Calculated properties

| formula | space group | functional | remark | result |
|---|---|---|---|---|
| Co4Pt5Zn | P4/mmm, tetragonal | LDA | - | cell volume V (Z = 1) 128.1 Å³; volume per atom 12.81 Å³ |
| L21 Fe2MnSi | - | r2SCAN0 | - | cell volume V (Z = 4) 212.3 Å³ |
| InLiMgTe3 | C2221, orthorhombic | HSE06+D3 | - | cell volume V (Z = 4) 748.8 Å³; volume per atom 31.20 Å³ |
| Mg6GaAl | P4/mmm | HSEsol | - | cell volume V 162.5 Å³; number of atoms in the cell 8 |
| CuGaHg2Se4 | I-4, tetragonal | r2SCAN | - | cell volume V 406.0 Å³; number of formula units Z 2 |
| Al7Zn | Fm-3m, cubic | PBEsol | - | cell volume V 510.1 Å³; number of atoms in the cell 32 |
| AsGa | - | PBE | - | cell volume V 193.9 Å³; number of atoms in the cell 8 |
| CdZnGe2P4 | I-4 | r2SCAN | - | cell volume V 338.6 Å³; number of formula units Z 2 |
| B4FeMnTa4 | P4/mnc, tetragonal | r2SCAN | - | cell volume V 223.8 Å³; number of formula units Z 2 |
| C6NbSi5 | P3m1, trigonal | MS-PBEl | - | cell volume V 133.0 Å³; number of atoms in the cell 12 |
| Ba2S6TiZr | P3m1, trigonal | r2SCAN+rVV10 | - | cell volume V 241.5 Å³; number of formula units Z 1 |
| Rb4CrO(CO3)2(HCO3) | Pm | r2SCAN+U | - | cell volume V 282.9 Å³; number of formula units Z 1; volume per atom 14.89 Å³ |
| Ni5O8 | F-43m, cubic | PBEsol | - | cell volume V 505.4 Å³; number of formula units Z 4 |
| Zr2InC MAX phase | P63/mmc | MACE-MPA-0 (machine-learned potential) | - | cell volume V 146.9 Å³; number of formula units Z 2; volume per atom 18.36 Å³ |
| InO9W3 | P6mm, hexagonal | r2SCAN | - | cell volume V (Z = 1) 182.1 Å³ |
| AuCs2Zn | R3m, rhombohedral | rev-vdW-DF2 | - | cell volume V (hexagonal axes, Z = 3) 552.7 Å³ |
| O4TaW | Cmmm, orthorhombic | PBE | - | cell volume V 139.9 Å³; number of formula units Z 2 |
| Al2Ga2P2AsSb | Pmm2 | PET-MAD-S 1.6+D3(BJ) (machine-learned potential) | - | cell volume V 181.3 Å³; number of formula units Z 1; volume per atom 22.66 Å³ |
| InN4Sc2Y | I-4m2, tetragonal | PBEsol | - | cell volume V 198.0 Å³; number of atoms in the cell 16 |
| CaZrTcH6 | F-43m | PBEsol | - | cell volume V (36 atoms) 320.8 Å³ |
| AuNaO2 | C2/m, monoclinic | r2SCANh | - | cell volume V (Z = 2) 105.8 Å³ |
| CaClMnO2 | C2/m, monoclinic | r2SCAN+U | - | cell volume V 324.4 Å³; number of atoms in the cell 20; volume per atom 16.22 Å³ |
| GePuTe4Tl2 | P2/m, monoclinic | r2SCAN+rVV10 | - | cell volume V (8 atoms) 263.7 Å³ |
| BrSeV | P21/m, monoclinic | rVV10 | - | cell volume V (Z = 2) 141.0 Å³ |
| KO5TaTi | Pnma, orthorhombic | r2SCAN | - | cell volume V 452.8 Å³; number of formula units Z 4 |
| O8Ti3Zr | P2/c, monoclinic | HSE06 | - | cell volume V 288.2 Å³; number of formula units Z 2 |
| SnMoSSe3 | P3m1 | LDA | doubtful: it relaxed to a cell whose proportions differ from the given one's by over 8% | cell volume V (6 atoms) 126.7 Å³; volume per atom 21.11 Å³ |
| PdTe | R3m, rhombohedral | HSEsol | - | cell volume V (hexagonal axes, 18 atoms) 389.7 Å³ |
| rhombohedral BN | - | GFN1-xTB (tight binding) | - | cell volume V (hexagonal axes, Z = 3) 55.47 Å³; volume per atom 9.245 Å³ |
| AuGaSe2 | Ibam | r2SCAN+rVV10 | - | cell volume V (16 atoms) 383.4 Å³ |
| AlAs5Ga2In2 | Imm2, orthorhombic | r2SCANh | - | cell volume V 494.8 Å³; number of formula units Z 2; volume per atom 24.74 Å³ |
| CdS4Se2Zn5 | P3m1, trigonal | Stillinger-Weber (force field) | - | cell volume V 259.3 Å³; number of atoms in the cell 12 |